Co4Ni4Rh (I4/mmm); r²SCAN; principal EFG component Vzz at the Co site: -2.27 ×10²¹ V/m²; (Vxx − Vyy)/Vzz at the Co site: 0.09; absolute value of eQV_zz/h at the cobalt nucleus: 23.1 MHz; highest NQR transition frequency for Co: 4.94 MHz; principal EFG component Vzz at the Ni site: 1.03 ×10²¹ V/m²; (Vxx − Vyy)/Vzz at the Ni site: 0.41
monoclinic Na2Ag2NpTe4 (C2/m); r2SCAN+rVV10; principal EFG component Vzz at the Na site: 0.46 ×10²¹ V/m²; (Vxx − Vyy)/Vzz at the Na site: 0.22; absolute value of eQV_zz/h at the sodium nucleus: 1.16 MHz; highest NQR transition frequency for Na: 0.587 MHz; principal EFG component Vzz at the Ag site: 1.27 ×10²¹ V/m²; (Vxx − Vyy)/Vzz at the Ag site: 0.80
orthorhombic YSc2RhPd2Sn3 (Amm2); r²SCAN; principal EFG component Vzz at the Rh site: 10.3 ×10²¹ V/m²; (Vxx − Vyy)/Vzz at the Rh site: 0.10; principal EFG component Vzz at the Pd site: 12.7 ×10²¹ V/m²; (Vxx − Vyy)/Vzz at the Pd site: 0.09; absolute value of eQV_zz/h at the palladium nucleus: 203 MHz; highest NQR transition frequency for Pd: 60.8 MHz
tetragonal SrCuMg30O32 (P4/mmm); r2SCAN+U; principal EFG component Vzz at the Sr site: 0.53 ×10²¹ V/m²; (Vxx − Vyy)/Vzz at the Sr site: 0.00; absolute value of eQV_zz/h at the strontium nucleus: 3.88 MHz; highest NQR transition frequency for Sr: 0.646 MHz; principal EFG component Vzz at the Cu site: -24.5 ×10²¹ V/m²; (Vxx − Vyy)/Vzz at the Cu site: 0.00